crystal  space group  system  method  result
Ga2TeS2  Cc  S vacancy, site 4a at 0.19 0.09 0.61  r²SCAN+rVV10 with HSE06 band edges  FWHM at 300 K of the luminescence from hole capture by a centre of charge -1 0.38 eV
anatase TiO₂  -  Ptᵢ defect  hybrid DFT (HSE06)  emission linewidth at 300 K for electron capture by the +5 charge state 0.63 eV
tetragonal ordered MgSe₀.₂S₀.₈  I4/mmm  Vac_Mg defect, Wyckoff site 2a, x = 0, y = 0, z = 0  r²SCAN with HSE06 band edges  emission linewidth at 300 K for electron capture by the -1 charge state 0.42 eV
monoclinic La₂SiO₅  -  C_O defect, 4e (0.29, 0.07, 0.37)  r²SCAN with HSE06 band edges  emission linewidth at 300 K for electron capture by the +3 charge state 0.74 eV